Computed values

formula  space group  method  result
Rb2NaP  P63/mmc  DFT (LDA)  unit cell volume 247.4 Å³; number of atoms in the cell 8
BaMnGa2Ge  P4/mmm  DFT-PBEsol  unit-cell volume (Z = 1) 101.3 Å³; volume per atom 20.26 Å³
Ca2ScIn3O8  Cm  DFT-r2SCAN  unit cell volume 348.5 Å³; number of atoms in the cell 28
CaNiO2  R-3m  DFT-PBE  cell volume V (hexagonal axes, 12 atoms) 136.0 Å³
PrHfF7  P21  DFT-r2SCAN  unit cell volume (Z = 2) 302.8 Å³
RuNbO5  P-1  HSE06+D3  unit cell volume (Z = 4) 307.4 Å³; volume per atom 10.98 Å³
AlIn4GaN6  Cm  DFT-PBEsol  volume of the conventional unit cell (Z = 2) 330.3 Å³
Cu3AlGa2Te6  P31m  PBEsol+D3(BJ)  conventional cell volume (12 atoms) 312.2 Å³